CrICl2 (C2/m, #12) was studied in r2SCAN+U+rVV10, where its electron effective mass m_e* along the a direction equals 4.6 m0 and its m_e* along b equals 12 m0.
Within r2SCAN+rVV10, Ca(N2H4)2(BH4)2 (C2/m, #12) is found to have an electron effective mass along a direction 13° from [10−1] of 0.50 m0, an electron effective mass along a direction 29° from [101] of 1.1 m0 and a m_e* along b of 1.9 m0.
AgGe2AsSe6 (C2/c, #15) was studied in r2SCAN+rVV10, where its electron effective mass along a direction 7° from [001] equals 0.59 m0, its m_e* along b equals 0.79 m0 and its effective electron mass at 7° to the a* axis equals 0.94 m0.
Nb3Br7Cl (P3m1) was studied in r2SCAN+rVV10, where its effective mass of electrons in the (001) plane equals 5.1 m0.